Crystal & Space group & Case & Theory & Remark & Result & measured \\
\hline
Ge$_{10}$Ir$_4$Y$_5$ & P4/mbm & 193Ir Mössbauer resonance & r²SCAN & - & isomer shift at Ir nuclei with respect to a metallic Ir absorber -0.09 mm/s & - \\
Ag4Zn5Al2 & P2/m & - & r²SCAN & - & width of the energy range where the principal components of Re ε differ in sign 0.00 eV; mean ε2 over 800–2500 nm (interband only, no Drude term) 62 & - \\
C$_{11}$H$_{11}$Fe$_2$NO$_7$S$_2$ & P-1 & - & r2SCAN+rVV10 & - & nearest-neighbour H–C distance 1.09 Å; nearest-neighbour C–O distance 1.15 Å; nearest-neighbour N–C distance 1.43 Å; nearest-neighbour Fe–C distance 1.76 Å; nearest-neighbour C–S distance 1.83 Å & - \\
Ba2Sr2ZnTiSb2O12 & R-3 & (11-26) surface, against: water & HSE06, as a correction to r2SCAN+rVV10 & about 1.1 eV less on a face of like energy & surface IP (HSE06) 6.94 eV; surface EA (HSE06) 2.75 eV & - \\
AgLa$_3$S$_7$Si & P6$_3$ & T = 300 K & r²SCAN & - & median group velocity of heat-carrying phonons along the direction of highest thermal conductivity 1.7 km s⁻¹; median lifetime of heat-carrying phonons along the direction of highest thermal conductivity 14 ps & - \\
BiOF & R-3m & at 9 GPa & HSE06+BSE & - & binding energy of the first direct exciton 0.375 eV; BSE refractive index at 589 nm 2.339 & BiOF (zavaritskite, P4/nmm) at ambient pressure: refractive index = 2.213 (at 589 nm) \\
PtS & P4$_2$/mmc & - & GW (G0W0 from r2SCAN) & - & calculated energy gap 1.43 eV & optical gap = 0.8 eV (298 K) \\
Sr$_3$YZn$_4$(110) surface & P4/mmm & 5.3 Å thick film & HISS & doubtful: it includes the strain energy of another functional's geometry & γ$_{surf}$ 0.62 J/m^2 & - \\
Al$_2$CuPd$_4$Y & R-3m & - & r²SCAN & - & nearest-neighbour Pd–Cu distance 2.48 Å; nearest-neighbour Pd–Al distance 2.59 Å; nearest-neighbour Y–Pd distance 2.95 Å & - \\
glassy Hf$_{0.67}$Y$_{0.33}$O$_{1.29}$N$_{0.36}$ & - & - & r2SCAN+rVV10 & a learned potential made the glass & mass per unit volume 8.15 g/cm³ & - \\
O$_4$Pd$_3$Tl & Fm-3m & - & GW (G0W0 from r2SCAN) & - & QP weight at the VBM 0.71; CBM quasiparticle weight Z 0.72 & - \\
PdBe5 & F-43m & (110) surface, ending in PdBe3 over 2 Be & r²SCAN & - & work function φ 4.64 eV & - \\
Cr$_2$Li$_3$PuSe$_6$ & C2/m & - & r²SCAN & - & effective valence band density of states (300 K) 4.7e+19 per cm³; splitting between the top valence band and the next same-spin band 0.43 eV; ΔE to VB top of opposite spin 1.17 eV & - \\
HfSeTe$_7$Zr$_3$ & Pm & - & r2SCAN+D3(BJ) & - & minimum optical phonon frequency ω$_{min}$ at the Γ point (imaginary modes negative) 22.64 1/cm & - \\
BiIn$_{12}$Mg$_3$ & P4/mmm & - & r²SCAN & - & interband contribution to ε$_2$ at 3 eV 5.1; interband contribution to ε$_2$ at 5 eV 1.1 & - \\
CrMnSi$_2$Y & I-4m2 & - & r²SCAN & - & electron occupation of the 4d subshell per yttrium atom 2.2; Y 4d-band center vs. E$_F$ (occupied states) -2.94 eV; electron occupation of the 3d subshell per chromium atom 5.1; Cr 3d-band center vs. E$_F$ (occupied states) -2.37 eV; electron occupation of the 3d subshell per manganese atom 5.6; Mn 3d-band center vs. E$_F$ (occupied states) -3.24 eV & - \\